First-principles data

Calculations on LaNi3Cu2 in Cmmm with r2SCAN yield a field gradient Vzz (La) of 7.10 ×10²¹ V/m², a field gradient's asymmetry (La) of 0.17, a quadrupole coupling size (La) of 35.4 MHz, a highest NQR line (La) of 7.56 MHz, a field gradient Vzz (Cu) of 5.73 ×10²¹ V/m² and a field gradient's asymmetry (Cu) of 0.85. With r2SCAN, we obtain for Ba₆Mg₇F₂₆ in Immm, #71 an energy above hull of 1 meV/atom, a cohesive energy of 5.21 eV/atom and a density of 4.64 g/cm³. Calculations on cubic GaAs(110)/cubic GaP(110) with r2SCAN+rVV10 with dielectric-dependent hybrid r2SCAN band edges yield a valence offset (film less substrate) of 0.58 eV. Calculations on yttrium ruthenate in Fd3̄m, #227 with r2SCAN yield a highest mode slope of 5.0 cm-1/GPa, a highest mode Gruneisen parameter of 1.50, a least Gruneisen parameter of modes from 50 cm-1 of 0.46 and a bulk modulus of 208 GPa. Calculations on K6CuSi2O8 in P-1 with r2SCAN yield an energy of formation of -2.19 eV/atom. With r2SCAN+rVV10, we obtain for the (010) surface of Sc(NH3)Br3 in P-1 (ending in Br over Br) an outer atoms move out from slab middle (Br) of -0.01 Å. Calculations on P21212 Pd7Se4(010) on Ia-3 Lu2O3(110) with r2SCAN+rVV10 yield a shortest distance across of 2.06 Å and an interface dipole of 1.45 eV. With r2SCAN+rVV10 with HSE06 band edges, we obtain for In on Cd's site in Cd4Se3S in Pmn21 (site 2a at 0 0.83 0.48, in the growth that favours it most) a formation energy with Fermi level at valence band top (charge +1) of -1.34 eV and a formation energy with Fermi level at valence band top (charge 0) of 0.37 eV. With PBEsol, we obtain for CeMnOTe2 in C2/m a volume of 20.8 Å³/atom. With r2SCAN, from the Fermi surface, we obtain for IrCu₃ in Pnma, #62 a mean plasma frequency of 3.48 eV. With r2SCAN, we obtain for distrontium iridium tetroxide in I4₁/acd, #142 a compliances at 0 K (S11 + S12) of 3.84 1/TPa, a compliances at 0 K (S13) of -1.42 1/TPa and a compliances at 0 K (S33) of 5.20 1/TPa. With r2SCAN with HSE06's shift, we obtain for amorphous Si72B12Al9Y7 oxide (remark: a learned potential made the glass) a theoretical Tauc gap of 6.840 eV and a refractive index at 633 nm of 1.512.